{"compound": "MnGeO", "space_group": "P1", "method": "r²SCAN", "magnetic moment [μB per formula unit]": 0.00}
{"compound": "KPt2Zn", "space_group": "R-3m", "method": "r2SCAN+rVV10", "M_tot [μB per formula unit]": 0.00}
{"compound": "AlTe", "space_group": "P6_3/mmc", "method": "r2SCAN+rVV10", "net magnetic moment [μB per formula unit]": 0.00}
{"compound": "CaCo2As2", "space_group": "I4/mmm", "method": "r²SCAN", "net moment per formula unit [μB]": 1.58}
{"compound": "LaNi3Ga2", "space_group": "P6/mmm", "method": "r²SCAN", "total magnetic moment [μB/formula unit]": 0.00}
{"compound": "vacancy-ordered double perovskite Cs2PtI6", "method": "r2SCAN+rVV10", "net moment per formula unit [μB]": 0.00}
{"compound": "FeNi4", "space_group": "C2/m", "method": "optB88-vdW", "remark": "another spin order may be lower", "magnetic moment [μB per formula unit]": 5.08}
{"compound": "Ti2PdSb3", "space_group": "P-4m2", "method": "r²SCAN", "total spin moment [μB/formula unit]": 0.00}